First-principles data

hexagonal GaMg3 (P6_3/mmc) by r²SCAN → energy above hull 36 meV/atom, cohesive energy 2.08 eV/atom, states at Fermi level 0.42 per eV per atom, unenhanced Sommerfeld coefficient 3.96 mJ/(mol K²), density 2.96 g/cm³
LiCoIrSi (F-43m), 1 + 1 superlattice by PBEsol+DMFT → electronic heat capacity coefficient γ 3.468 mJ/(mol K²)
hexagonal ReSc3Y3Te2 (P-62m) by r²SCAN → energy above hull 0.0 meV/atom, cohesive energy 4.85 eV/atom, states at Fermi level 0.66 per eV per atom, unenhanced Sommerfeld coefficient 14.13 mJ/(mol K²), density 6.25 g/cm³, formation energy with spin-orbit coupling -0.782 eV/atom
V3GaN (Cmcm) by PBEsol+DMFT → electronic heat capacity coefficient γ 14.085 mJ/(mol K²)
CaCuAl (Pnma) by r²SCAN → energy above hull 5 meV/atom, cohesive energy 3.48 eV/atom, states at Fermi level 0.30 per eV per atom, unenhanced Sommerfeld coefficient 2.13 mJ/(mol K²), density 3.67 g/cm³
Ca3MgPd2 (Immm) by r²SCAN → energy above hull 91 meV/atom, cohesive energy 3.17 eV/atom, states at Fermi level 0.56 per eV per atom, unenhanced Sommerfeld coefficient 7.98 mJ/(mol K²), density 3.93 g/cm³
TiAu2Zn (P4/mmm) by PBEsol+DMFT → electronic heat capacity coefficient γ 9.992 mJ/(mol K²)
Co2Si (Pnma) by r2SCAN+DMFT at 600 K with a fixed double counting → magnetic ions' share of the states at the poorer edge of the gap by DMFT, taken as 0 if there is no gap or a wide band sets it 0.00 %, electronic heat capacity coefficient by DMFT 10.38 mJ/(mol K²)
orthorhombic PtEr3 (Pnma) by r²SCAN → states at Fermi level 0.92 per eV per atom, unenhanced Sommerfeld coefficient 8.68 mJ/(mol K²), density 10.97 g/cm³, net moment without 4f moments 0.42 μB per formula unit, formation energy with spin-orbit coupling -0.808 eV/atom
trigonal U2CoO6 (P321) by r2SCAN+U → isochoric heat capacity (50 K) 31.5 J/(mol K), isochoric heat capacity (100 K) 83.7 J/(mol K), isochoric heat capacity (200 K) 154.8 J/(mol K), isochoric heat capacity (298 K) 185.4 J/(mol K), isochoric heat capacity (600 K) 213.3 J/(mol K), isochoric heat capacity (1000 K) 220.5 J/(mol K)
monoclinic Al2IrSi2 (C2/m) by r2SCAN, harmonic → ratio of the lowest phonon gap's upper edge to its lower (1 if there is no gap) by r2SCAN 1, zero-point energy by r2SCAN 45.5 meV per atom, vibrational entropy at 298 K by r2SCAN 127.0 J/(mol K)
tetragonal Al4P2AsSb (I-4) by PET-OMAD-S (machine-learned potential) → lowest optical phonon at the zone centre (negative if imaginary) 90.14 cm⁻¹, mean linear thermal expansion coefficient at 300 K 3.377 10⁻⁶/K, mean Grüneisen parameter at 300 K 0.449, heat capacity at constant pressure at 300 K 173.36 J/(mol K), entropy at 298.15 K 208.16 J/(mol K)